First-principles data

We ran r²SCAN on tetragonal CdAgPd2 [I4/mmm] and found that its magnetic moment per formula unit is 0.00 μB.
We ran r²SCAN on cubic InCdNi2 [Fm-3m] and found that its total spin moment is 0.00 μB per formula unit.
When tetragonal Al5NaGe [P4/nmm] is calculated with PBEsol, the total spin moment is 0.00 μB per formula unit.
When tetragonal SnCo2Ni5 [I4/mmm] is calculated with HSE06 (remark: another spin order may be lower), the magnetic moment per formula unit is 7.14 μB.
When monoclinic Ga3Mn2V4C3 [C2/c] is calculated with r²SCAN, the magnetic moment is 5.3 μB per formula unit.
We ran r²SCAN on orthorhombic Ca13Ba3 [Amm2] and found that its net magnetisation per formula unit is 0.58 μB.
When Mg2Ta2O5 [C2/m] is calculated with r²SCAN, the total magnetization is 0.00 μB per formula unit.
We ran r²SCAN on tetragonal BeAs2 [I4_122] and found that its magnetic moment is 0.00 μB/formula unit.
We ran r2SCAN+D4 on Li2BiCuI6 [R3] and found that its magnetic moment is 0.00 μB/formula unit.
We ran PBE on tetragonal MnF4 [I4_1md] and found that its total magnetization is 3.0 μB per formula unit.
We ran HSE03 on tetragonal MnBaP [P4/nmm] (remark: other calculations of this phase find no net moment) and found that its magnetic moment is 2.09 μB/formula unit.
We ran r2SCANh on tetragonal HfBaN2 [P4/nmm] and found that its total magnetization is 0.00 μB per formula unit.
When monoclinic MoW7Zr24N48 [Cm] is calculated with r²SCAN, the magnetic moment per formula unit is 0.00 μB.
When Os2B [P63/mmc] is calculated with r²SCAN, the total spin moment per formula unit is 0.00 μB.
We ran r²SCAN on LiAu2 [Pnma] and found that its magnetic moment per formula unit is 0.00 μB.
When hexagonal LaHBr2 [P6_3/mmc] is calculated with r2SCAN+rVV10, the total magnetic moment is 0.00 μB per formula unit.
When trigonal RuPbTeO6 [P312] is calculated with HSE06 (remark: other calculations of this phase find no net moment), the net magnetic moment is 2.00 μB per formula unit.
When orthorhombic CoFe5 [Cmmm] is calculated with r²SCAN, the total magnetic moment is 15.03 μB/formula unit.
When Co6IrPt [P4/mmm] is calculated with PBEsol (remark: another spin order may be lower), the total spin moment is 9.92 μB/formula unit.
We ran r²SCAN on tetragonal Ti3O4 [I4/mmm] and found that its net magnetic moment is 0.00 μB per formula unit.
When orthorhombic Pd2CsSb [Pmmn] is calculated with r²SCAN, the total magnetic moment is 0.00 μB per formula unit.
We ran r2SCAN+rVV10 on tetragonal RuSrB [P4/nmm] and found that its net magnetic moment is 0.00 μB per formula unit.
When orthorhombic MnCrO4 [Cmmm] is calculated with PBEsol (remark: other calculations of this phase find no net moment), the magnetic moment per formula unit is 0.93 μB.
We ran HSE06 on Ba2MnTeO6 [Fm-3m] and found that its total spin moment per formula unit is 0.00 μB.